[r2SCAN meta-GGA] W5RuIr4 [P4/mmm, no. 123]: ε1 at 633 nm = 3.9, imaginary dielectric function ε2(633 nm) = 28
[r2SCAN meta-GGA] MgMn4S8 [F-43m, no. 216]: ε1 at 633 nm = 5.1, imaginary dielectric function ε2(633 nm) = 7.2
[r2SCAN meta-GGA] LaAg4Al2 [I4/mmm, no. 139]: ε1 at 633 nm = -1.5, imaginary dielectric function ε2(633 nm) = 23
[r2SCAN meta-GGA] ordered HfNiCuIn0.5Al0.5 [P-4m2, no. 115]: ε1 at 633 nm = -0.12, imaginary dielectric function ε2(633 nm) = 14
[r2SCAN meta-GGA] BeAlB [F-43m, no. 216]: ε1 at 633 nm = 14, imaginary dielectric function ε2(633 nm) = 0.00
[r2SCAN meta-GGA] Y5SiS4 [I4/m]: ε1 at 633 nm = 2.0, imaginary dielectric function ε2(633 nm) = 3.3
[r2SCAN meta-GGA] Y4CuSe3 [I4/mmm]: ε1 at 633 nm = 0.53, imaginary dielectric function ε2(633 nm) = 8.8
[r2SCAN meta-GGA] Zr2Ni2In [P4_2/mnm, no. 136]: ε1 at 633 nm = 5.0, imaginary dielectric function ε2(633 nm) = 25
[r2SCAN meta-GGA] CaPtP [I4_1md, no. 109]: ε1 at 633 nm = -5.4, imaginary dielectric function ε2(633 nm) = 12
[r2SCAN meta-GGA] Pd4AuZn3 [P4/mmm, no. 123]: ε1 at 633 nm = -5.6, imaginary dielectric function ε2(633 nm) = 16
[r2SCAN meta-GGA] Yb7Co4InGe12 [P4/m, no. 83]: ε1 at 633 nm = 4.5, imaginary dielectric function ε2(633 nm) = 15
[r2SCAN meta-GGA] Ti3Rh2Cu [P4/mmm, no. 123]: ε1 at 633 nm = -2.0, imaginary dielectric function ε2(633 nm) = 14
[r2SCAN meta-GGA] Ba2IrIn6 [P-3m1, no. 164]: ε1 at 633 nm = -7.3, imaginary dielectric function ε2(633 nm) = 18
[r2SCAN meta-GGA] AgCoSe2 [C2/m, no. 12]: ε1 at 633 nm = 14, imaginary dielectric function ε2(633 nm) = 15
[r2SCAN meta-GGA] Sc3Zr3NiTe2 [P-62m]: ε1 at 633 nm = -0.33, imaginary dielectric function ε2(633 nm) = 16
[r2SCAN meta-GGA] Mg16ZnAl12 [I-43m]: ε1 at 633 nm = -39, imaginary dielectric function ε2(633 nm) = 27
[r2SCAN meta-GGA] BaAu4Al8Ge [P4mm]: ε1 at 633 nm = 1.4, imaginary dielectric function ε2(633 nm) = 9.7
[r2SCAN meta-GGA] Y6InS4 [Cmcm]: ε1 at 633 nm = -5.8, imaginary dielectric function ε2(633 nm) = 11
[r2SCAN meta-GGA] Mg4NiSb [Immm, no. 71]: ε1 at 633 nm = -2.9, imaginary dielectric function ε2(633 nm) = 28
[r2SCAN meta-GGA] Zr2CrIn [P4/mmm]: ε1 at 633 nm = 9.7, imaginary dielectric function ε2(633 nm) = 28
[r2SCAN meta-GGA] Zr12RhIn3 [P4/mmm]: ε1 at 633 nm = -5.4, imaginary dielectric function ε2(633 nm) = 23
[r2SCAN meta-GGA] Sc2CuGa2 [P4/mbm, no. 127]: ε1 at 633 nm = -2.0, imaginary dielectric function ε2(633 nm) = 19
[r2SCAN meta-GGA] VWMo2 [P4/mmm]: ε1 at 633 nm = -1.8, imaginary dielectric function ε2(633 nm) = 27
[r2SCAN meta-GGA] Ti3Ni4Al2 [P-3m1, no. 164]: ε1 at 633 nm = 7.8, imaginary dielectric function ε2(633 nm) = 17